Computed values

crystal  space group  system  method  remark  result
Tb₃SbO₇  Cmcm, orthorhombic  -  r2SCAN  -  αe 2.80; binding energy of the electron polaron 142 meV; polaron mass for electrons 0.95 m0; Fröhlich coupling constant α for holes 4.84; E_bind of the hole polaron 262 meV; mean polar LO phonon energy 49 meV
Rb2SrB3CN2  C2  -  r2SCAN+rVV10  -  E_f -0.69 eV/atom
Hf3ZrAs2P2  P3m1  -  r2SCAN  -  shortest Hf–P bond length 2.56 Å; shortest Zr–P bond length 2.59 Å; shortest Hf–As bond length 2.75 Å
amorphous Ta59Sr18Zr18Si5 oxide  -  -  r2SCAN+rVV10  a learned potential made the glass  harmonic phonon specific heat at 500 K 0.394 J g⁻¹ K⁻¹; harmonic phonon specific heat at 600 K 0.408 J g⁻¹ K⁻¹
SrNi₂TeO₆  R3, rhombohedral  at 300 K  r2SCAN+U  -  lattice thermal conductivity along the a axis 4.7 W m⁻¹ K⁻¹; b-axis lattice thermal conductivity 4.7 W m⁻¹ K⁻¹; κph ∥ c 4.7 W m⁻¹ K⁻¹
LaN  Pmmn, orthorhombic  -  r2SCAN  -  mean Bader basin volume V_Bader of La 20.1 Å^3; mean Bader basin volume V_Bader of N 17.3 Å^3
SrPtSnSi2  I4mm  -  r2SCAN  -  plasma frequency ωp 4.84 eV; rms electron group velocity at EF 7.47 ×10⁵ m/s; figure of merit ρ0λ 16.7 ×10⁻¹⁶ Ω m²; minimum plasma energy ħω_p 3.90 eV; Drude plasma energy (maximum over directions) 5.24 eV; ρλ along the most favorable axis 14.6 ×10⁻¹⁶ Ω m²
Mg₂Pd₂Al  Immm, orthorhombic  -  EAM (force field)  doubtful: it relaxed to a cell whose proportions differ from the given one's by over 8%  average volume per atom 19.2 Å3/atom
Y4RuPd2  R-3m  -  r2SCAN  -  shortest Y–Ru bond length 2.94 Å; shortest Y–Pd bond length 2.96 Å
film of hexagonal Ta₄AlC₃ (0001) on mullite-type Bi₂Al₄O₉ (100)  -  -  r2SCAN+rVV10  this method failed a lab check: work of separation  interface separation energy 0.515 J m⁻²
K₂Mg₂AsP  P4mm, tetragonal  Mg antisite on the K site (Mg(K)), site 1b at 0.5 0.5 0.28  r2SCAN+rVV10 with HSE06 band edges  -  (+1/0) defect level above the top of the valence band 1.51 eV; (+1/0) defect level below the bottom of the conduction band 0.76 eV; (0/-1) defect level above the top of the valence band 2.00 eV; (0/-1) defect level below the bottom of the conduction band 0.27 eV
Ni₅Rh₂Cu₂  C2/m, monoclinic  -  HSE06  -  theoretical band-gap energy 0.00 eV
Lu3Cu4Si4  Immm  -  r2SCAN  -  plasma frequency ωp 3.35 eV; rms electron group velocity at EF 5.94 ×10⁵ m/s; figure of merit ρ0λ 28.3 ×10⁻¹⁶ Ω m²; minimum plasma energy ħω_p 2.55 eV; Drude plasma energy (maximum over directions) 4.16 eV; ρλ along the most favorable axis 20.2 ×10⁻¹⁶ Ω m²
Te2Se  -  sheet  HSE06+D3  -  theoretical Eg (direct) 1.495 eV
Sc4MgCu5  P4/mmm  -  r2SCAN  -  unscreened Drude plasma frequency ħω_p 4.94 eV; minimum Drude plasma frequency over polarization directions 4.69 eV; energy of the lowest-lying plasmon 12.92 eV; −ε1/ε2 at 633 nm 0.44; percentage of solar radiation absorbed by an opaque slab 38 %; VLT (10 nm film) 44 %
NaAg₃Sc₄S₈  C2, monoclinic  -  r2SCAN  -  E_f -1.57 eV/atom
4H-SiC  P63mc  O on C's site next to S on C's site  HSE06  -  metastable (+3/+2) defect level above the top of the valence band 0.47 eV; metastable (+3/+2) defect level below the bottom of the conduction band 2.67 eV
Zr2CuZn  P4/mmm  -  r2SCAN  -  L* 79; redness (a*) -1; colour coordinate b* 7; C*ab 7
orthorhombic SrHfO₃ (010)/cubic SrTiO₃ (100) heterostructure  -  -  r2SCAN+rVV10 with HSE06 band edges  -  valence band offset (SrHfO₃ relative to SrTiO₃) -0.417 eV; conduction band offset (SrHfO₃ relative to SrTiO₃) 1.99 eV
amorphous Si68Zr17Al15 oxide  -  -  r2SCAN  a learned potential made the glass  static relative permittivity 5.813
Hf₃Co₆Si₂  Im3̄m, cubic  -  r2SCAN  -  number of 5d electrons per hafnium atom in filled states 3.2; hafnium 5d band centre (filled states only, Fermi level at zero) -2.60 eV; number of 3d electrons per cobalt atom in filled states 7.9; cobalt 3d band centre (filled states only, Fermi level at zero) -2.35 eV; number of 3p electrons per silicon atom in filled states 3.1; silicon 3p band centre (filled states only, Fermi level at zero) -4.29 eV
Y₂MnZnC  P4/mmm, tetragonal  -  r2SCAN  -  L* 75; redness (a*) -1; colour coordinate b* 3; C*ab 3
MoFeSn  F4̄3m, cubic  119Sn Mössbauer resonance  r2SCAN  -  Sn Mössbauer isomer shift with respect to CaSnO₃ or SnO₂ 1.43 mm/s; nuclear quadrupole splitting of Sn 0.00 mm/s
K₂Zn(SeO₃)₂  R3̄m, rhombohedral  -  r2SCAN  -  electron effective mass in the ab plane 0.62 m0; electron effective mass me* along the c direction 2.6 m0